DFT results

We ran RPA, on RPBE's structures on the (114) tetragonal TaNi₂Al₅ surface (I4/mmm, #139) and found that its CO adsorption energy (RPA) is -1.45 eV.